Calculated properties

We ran r2SCAN on Rb$_3$CrTe$_4$ (I-43m) and found that its density of electronic states g(E) within roughly 0.2 eV on either side of the Fermi level is 0.648 states/eV per atom, its spin polarization near the Fermi level is 98.17 % and its largest atomic spin magnetic moment is 2.393 μB.
We ran HSE06 on fluorite-type LaH2 (Fm-3m) and found that its density of electronic states g(E) within roughly 0.2 eV on either side of the Fermi level is 0.247 states/eV per atom and its mean Fermi velocity ⟨v$_F$⟩ is 6.515 10⁵ m/s.
When HfPd$_3$Si$_5$ (Imm2) is calculated with mBEEF, the density of electronic states g(E) within roughly 0.2 eV on either side of the Fermi level is 0.305 states/eV per atom.
When a (100)-oriented TaRh$_8$ surface (I4/mmm) (8.1 Å film) is calculated with PBEsol, the density of electronic states g(E) within roughly 0.2 eV on either side of the Fermi level is 1.329 states/eV per atom.
When MoRh (P-6m2) (on the lattice of RuRh) is calculated with PBEsol, the density of electronic states g(E) within roughly 0.2 eV on either side of the Fermi level is 0.844 states/eV per atom and the mean Fermi velocity ⟨v$_F$⟩ is 5.277 10⁵ m/s.
When Ga$_4$NAs$_2$P (R3m) (at 5 GPa) is calculated with revTPSS, the density of electronic states g(E) within roughly 0.2 eV on either side of the Fermi level is 0.059 states/eV per atom.
When Sc2Cu2Al2InSn (Cmmm) (+2.25% biaxial strain in the (100) plane) is calculated with PBEsol, the density of electronic states g(E) within roughly 0.2 eV on either side of the Fermi level is 0.448 states/eV per atom and the average in-plane normal stress (+ tensile, − compressive) is 3.213 GPa.
When Ta$_2$PdSb$_3$ (P-4m2) is calculated with r2SCAN-L, the density of electronic states g(E) within roughly 0.2 eV on either side of the Fermi level is 0.683 states/eV per atom.
We ran BLYP on Co$_3$Cu$_5$ (P4mm) and found that its density of electronic states g(E) within roughly 0.2 eV on either side of the Fermi level is 0.735 states/eV per atom, its spin polarization near the Fermi level is -57.49 % and its largest atomic spin magnetic moment is 1.587 μB.
We ran rMS-RPBEl on CrHfPt$_6$ (P4/mmm) and found that its density of electronic states g(E) within roughly 0.2 eV on either side of the Fermi level is 0.884 states/eV per atom, its spin polarization near the Fermi level is 44.37 % and its largest atomic spin magnetic moment is 3.228 μB.
When La$_4$SnPbGe$_4$ (P4/m) is calculated with optPBE-vdW, the density of electronic states g(E) within roughly 0.2 eV on either side of the Fermi level is 0.488 states/eV per atom.
We ran r2SCAN on Ag (elemental silver) (-1% uniaxial strain along [110]) and found that its density of electronic states g(E) within roughly 0.2 eV on either side of the Fermi level is 0.257 states/eV per atom, its mean Fermi velocity ⟨v$_F$⟩ is 14.75 10⁵ m/s, its Drude plasma energy ħω_p averaged over directions is 9.366 eV, its orientationally averaged ρλ figure of merit is 8.485 10⁻¹⁶ Ω m², its strain energy is 0.328 meV/atom and its applied uniaxial stress (σ > 0 for tension) is -0.788 GPa. As measured, unstrained Ag (Fm-3m) has a plasma energy of 9.17 eV (Drude fit to measured dielectric function).
When AlIrZn2 (I-4m2) is calculated with LDA, the density of electronic states g(E) within roughly 0.2 eV on either side of the Fermi level is 0.310 states/eV per atom and the mean Fermi velocity ⟨v$_F$⟩ is 5.975 10⁵ m/s.
When ZnGa$_3$ (P-6m2) (on the lattice of ZnAl3) is calculated with PBEsol, the density of electronic states g(E) within roughly 0.2 eV on either side of the Fermi level is 0.338 states/eV per atom, the mean Fermi velocity ⟨v$_F$⟩ is 12.33 10⁵ m/s, the Drude plasma energy ħω_p averaged over directions is 12.07 eV, the bare in-plane plasma frequency ω$_p$,ab is 12.57 eV, the free-carrier plasma energy in the c direction is 11.01 eV and the orientationally averaged ρλ figure of merit is 5.585 10⁻¹⁶ Ω m².
We ran LDA on Sr$_2$Fe$_2$OSe$_2$F$_2$ (I4/mmm) and found that its density of electronic states g(E) within roughly 0.2 eV on either side of the Fermi level is 0.462 states/eV per atom, its spin polarization near the Fermi level is -71.77 % and its largest atomic spin magnetic moment is 3.466 μB.
When Zr$_3$BN (R32) is calculated with PBEsol, the density of electronic states g(E) within roughly 0.2 eV on either side of the Fermi level is 0.595 states/eV per atom, the isotropic shear modulus μ (Hill approximation) is 84.92 GPa, the Hill-averaged Young's modulus is 218.4 GPa, the C11 is 277.4 GPa, the C12 is 116.2 GPa and the C13 is 117.7 GPa.